Calculations on the (010) surface plane of Hf$_{3}$Sn$_{7}$O$_{20}$ in No. 65 with r²SCAN yield a surface ionisation energy of 7.67 eV.
With r2SCAN+rVV10, we obtain for TaV$_{3}$Te$_{8}$ in No. 187 an abs(m$_{spin}$) on Ta (SOC) of 0.10 Bohr magnetons, an abs(m$_{spin}$) on V (SOC) of 1.30 Bohr magnetons and a total spin moment (SOC included) of 1.27 μB per formula unit.
With HSE06 with spin–orbit coupling, we obtain for electrons in the conduction band of Mg$_{6}$SiO$_{8}$ in No. 225 a S at carrier concentration 1e+18 cm⁻³ and T = 900 K of -515 μV/K, a S at carrier concentration 1e+19 cm⁻³ and T = 900 K of -319 μV/K and a S at carrier concentration 1e+20 cm⁻³ and T = 900 K of -141 μV/K.
Calculations on HfZrCSi in No. 160 with SevenNet-l3i5 (machine-learned potential) yield a ΔH$_{f}$ of -0.83 eV atom⁻¹.
With r2SCAN+rVV10, we obtain for Cu$_{2}$MoO$_{4}$(SeO$_{3}$) in No. 14 a pressure coefficient of the band gap dE_g/dP of -31.0 meV/GPa, a calculated bandgap volume deformation potential α$_{V}$ of 1.68 eV, a calculated derivative of the smallest direct gap with respect to ln V of 1.56 eV, a log-log slope of magnetic moment versus volume of 0.05 and an incompressibility K of 54.1 GPa.
With HSE06, we obtain for Ba$_{5}$SrSb$_{4}$ in No. 12 a calculated electronic band gap of 0.26 eV.
With r²SCAN, we obtain for HfZn$_{5}$ in No. 189 a Hf-site V$_{zz}$ of 10.3 ×10²¹ V/m², an electric field gradient asymmetry η at the hafnium nucleus of 0.00, a size of the Hf NMR quadrupolar coupling C$_{Q}$ of 838 MHz and a highest-frequency Hf NQR line of 180 MHz.
Calculations on a Mn-for-Mo substitution (MnMo) in 2H-molybdenum sulfoselenide in No. 186 with r2SCAN+rVV10 with HSE06 band edges yield a no. of unpaired electrons for defect charge +1 of 0.00, a no. of unpaired electrons for defect charge 0 of 1, a no. of unpaired electrons for defect charge -1 of 2 and a no. of unpaired electrons for defect charge -2 of 3.
Calculations on F at an interstitial site next to a Mg-for-Hf substitution (F$_\text{i}$–Mg$_\text{Hf}$) in baddeleyite-type hafnium(IV) oxide with PBE0 (remark: Mg_Hf–F_i can rearrange into a lower defect; F_i can rearrange into a lower defect) yield a binding energy of the complex (Mg$_\text{Hf}$′′ + F$_\text{i}$′ ⇌ (Mg$_\text{Hf}$–F$_\text{i}$)′′′, isolated defects minus complex) of -0.05 eV.
With r²SCAN, we obtain for CaTa$_{2}$Ni$_{4}$ in No. 139 a ΔH$_{f}$ of 0.00 eV atom⁻¹.
Calculations on Pt$_{35}$GeS$_{36}$ in No. 25 with r2SCANh yield a ΔH$_{f}$ of -0.60 eV atom⁻¹.
Calculations on SrHTe in No. 160 with r2SCAN+rVV10 shifted to the HSE06 gap yield a RI at 589 nm (polarization ⊥ c) of 2.49 and a refractive index n in the crystallographic c direction at λ = 589 nm of 2.57.